Calculated properties

zincblende magnesium selenide, +2.4% (111) biaxial strain, out-of-plane dimension fixed by DFT-PBEsol → strain energy 9.807 meV atom⁻¹, avg. in-plane stress (+ = tension) 2.430 GPa
Fm-3m Ag(110) on a Fm-3m K2Te(110) substrate, lattice match 2 by r²SCAN+rVV10 (remark: this method failed a lab check: work of separation) → work of separation per unit area 0.800 J m-2
P4/nmm BaZrN2(001)/P4/nmm LaCuOSe(102) heterojunction by r²SCAN+rVV10 with HSE06 band edges → valence band offset (BaZrN2 relative to LaCuOSe) 0.29 eV, conduction band offset (BaZrN2 relative to LaCuOSe) -0.35 eV
MgZnTi2O6 in R3 by DFT (r2SCAN) → powder SHG coefficient 2.33 pm/V, largest nonlinear optical coefficient d with fundamental and second harmonic polarised in the same direction 3.18 pm/V, Miller's delta 0.041 pm/V
Na3La2YSe6 in No. 12 by r²SCAN+rVV10 → E_hull 8 meV atom⁻¹, cohesive energy (E_coh) 4.70 eV atom⁻¹, theoretical density 4.64 g/cm³
ordered Mg0.25Cd0.75Se0.25Te0.75 in No. 25, V_Cd× center (site 2 of 3), 32-atom cell, μi = μi(pure element) by vdW-DF-cx (remark: doubtful: it includes the strain energy of another functional's geometry) → formation energy 2.65 eV
Eu3Ga4Ge6 in C2/m by DFT (r2SCAN) → N(EF) 0.21 per eV per atom
Zr66Pd21N13 glass by DFT (r2SCAN) (remark: a learned potential made the glass) → mass per unit volume 7.36 g/cm³
K2ThSe3 in No. 12 by r²SCAN+rVV10 → conduction-band effective mass 0.92 m_e
ordered In1.5Ga4.5Sn in No. 71 by DFT (r2SCAN) → L* 94, CIE 1976 a* coordinate 0.00, yellowness (b*) 0.00, C* (CIELAB color) 0.00
ZrPt6Ga in P4/mmm by DFT (r2SCAN) → real part of the relative permittivity at 633 nm 4.4, imaginary part of the dielectric constant at a wavelength of 633 nm 30
Ni3Cr(PO4)4 in No. 6 by r²SCAN+U → magnetization M 0.25 μ_B/atom
V2IrAl in No. 216 by DFT (r2SCAN) → average V Bader charge 0.77 e, average Ir Bader charge -3.30 e, average Al Bader charge 1.76 e
NaHg6In in No. 65 by DFT (r2SCAN) → principal EFG component Vzz at the Na site -0.10 ×10²¹ V/m², Na quadrupolar asymmetry parameter ηQ 0.04, magnitude of the Na quadrupole coupling constant 0.262 MHz, max. NQR freq. (Na) 0.131 MHz, principal EFG component Vzz at the In site -2.11 ×10²¹ V/m², In quadrupolar asymmetry parameter ηQ 0.91
BaVO3 in Pm-3m by DFT (r2SCAN) → ΔR between polarizations at 633 nm 0 points, ⟨ε2^inter⟩ (λ = 800–2500 nm) 0.1, average 700–1350 nm optical absorption per particle volume for a small spherical nanoparticle in water 16.6 μm² per μm³, average 400–700 nm optical absorption per particle volume for a small spherical nanoparticle in water 5.7 μm² per μm³
KTlRuCl6 in No. 5 by r²SCAN+rVV10 → principal EFG component Vzz at the Ru site 18.8 ×10²¹ V/m², Ru quadrupolar asymmetry parameter ηQ 0.83, magnitude of the Ru quadrupole coupling constant 209 MHz, max. NQR freq. (Ru) 56.7 MHz
interstitial H at the Pt(001)/GaN(0001) interface, 1.42×10¹⁴ cm⁻² by hybrid DFT (HSE06) (remark: a coarse k-mesh; a lone dopant may differ; an idealized interface; the same calculation in r2SCAN failed its lab check on Si and Ge) → n-type SBH modulation by the interfacial dopant, relative to the undoped contact -0.02 eV
HfZrAl5Si in Imm2 by the bands' velocities (r²SCAN, with PBEsol's spin-orbit correction) → intraband plasma energy at the r2SCAN level 4.61 eV
Y4Co3Ga16 in No. 123 by DFT (r2SCAN) → per-atom electron population of the occupied Y(4d) states 2.4, centre of gravity of the occupied Y 4d states with respect to the Fermi energy -2.87 eV, per-atom electron population of the occupied Co(3d) states 8.0, centre of gravity of the occupied Co 3d states with respect to the Fermi energy -1.70 eV, per-atom electron population of the occupied Ga(4s) states 1.1, centre of gravity of the occupied Ga 4s states with respect to the Fermi energy -6.55 eV
Bi4Mn3ScO12 in No. 5 by r²SCAN+U → conduction-band effective mass 4.00 m_e
AlAsO4 (aluminium arsenate) in No. 141 by DD-r²SCANH → calculated band-gap energy 6.57 eV
I4/mmm Gd2BiO2(103) on a Pnma SrGd2O4(001) substrate by r²SCAN+rVV10 (remark: this method failed a lab check: work of separation) → work of separation per unit area 1.36 J m-2
C10H13NO4 in No. 2 by r²SCAN+rVV10 shifted to the HSE06 gap → threshold energy for direct absorption of 1 per micrometer 4.73 eV, calculated energy difference ΔE (absorption onset minus band gap) 0.04 eV, threshold energy for direct absorption of 10 per micrometer 4.74 eV, absorption coefficient at 589 nm from direct transitions 0.00 per μm, limiting efficiency of a 0.5-micrometre-thick solar cell based on the direct absorption spectrum 0.0 %
L12 ZrPt3 in No. 221, (211) slab by DFT (r2SCAN) → work function φ 4.74 eV